| Crystal | Space group | Theory | Result |
|---|---|---|---|
| triclinic AgAlTe₃Zn | P1 | r2SCAN | unit cell volume (Z = 1) 180.3 Å³ |
| Zr2IrPd5 | P4/mmm | r2SCAN | unit cell volume (8 atoms) 127.0 Å³ |
| Sc4CoAs | P4/mcc | r2SCAN | cell volume 240.8 Å³; number of formula units Z 2 |
| tetragonal BaPdSi₃ | I4mm | r2SCAN | unit cell volume 199.4 Å³; number of formula units Z 2; volume per atom 19.94 Å³ |